Calculated properties

crystal; symmetry; case; theory; result
BiO8Pa2Tl; I-4; -; DFT (r2SCAN); "in-plane (ab) hole effective mass 0.65 m_e; hole effective mass along the c axis 26 m_e"
Ag2GeS2Se; Cmc2_1; hole-type charge carriers; HSE06 with spin–orbit coupling; "Seebeck coefficient at room temperature and a carrier concentration of 1e+18 cm⁻³ 551 μV K⁻¹; Seebeck coefficient at room temperature and a carrier concentration of 1e+19 cm⁻³ 355 μV K⁻¹; Seebeck coefficient at room temperature and a carrier concentration of 1e+20 cm⁻³ 180 μV K⁻¹; Seebeck coefficient at room temperature and a carrier concentration of 1e+21 cm⁻³ 69 μV K⁻¹"
B3CsO9Sr4; Ama2; -; DFT (r2SCAN); "avg. Bader vol. (Cs) 28.4 Å^3; avg. Bader vol. (Sr) 16.1 Å^3; avg. Bader vol. (B) 1.6 Å^3; avg. Bader vol. (O) 15.4 Å^3"
C13H12Cl2N2OZn; P-1; -; r2SCAN+rVV10; "EFG Vzz (Zn) 4.43 ×10²¹ V/m²; asymmetry parameter of the electric field gradient at Zn 0.59; magnitude of the Zn quadrupole coupling constant 13.1 MHz; highest pure quadrupole resonance frequency of zinc 3.71 MHz; EFG Vzz (O) 16.7 ×10²¹ V/m²; asymmetry parameter of the electric field gradient at O 0.60"
Sc5AsSe5; C2/m; -; DFT (r2SCAN); "Sc 3d partial density of states at the Fermi level per eV per Sc atom 0.65; As 4s partial density of states at the Fermi level per eV per As atom 0.002; As 4p partial density of states at the Fermi level per eV per As atom 0.056; Se 4p partial density of states at the Fermi level per eV per Se atom 0.050"
rhombohedral lanthanum orthoferrite; -; (10-14) slab, outermost layer O, subsurface LaFeO, from the bulk band edges; r2SCAN+U; surface electron affinity 3.16 eV
hexagonal Mn3Sn; P6_3/mmc; -; DFT (r2SCAN); "unscreened free-carrier plasma energy ħω_p 1.93 eV; lowest-energy plasmon 15.44 eV; negative of the ratio of the real to the imaginary part of the permittivity at 633 nm 0.08; solar absorptivity of the opaque material 44 %; fraction of daylight transmitted by a 10-nm-thick film 28 %; average interband ε₂ between 800 and 2500 nm 40"
C28H18N4O8Zn2; P-1; -; r2SCAN+rVV10; "Pugh ratio (K/G) 3.27; longitudinal acoustic velocity 3.98 km s⁻¹; transverse speed of sound 1.85 km s⁻¹; Debye-averaged speed of sound 2.09 km s⁻¹; Debye temperature θD 288 K; amorphous limit of the lattice thermal conductivity 0.92 W/(m·K)"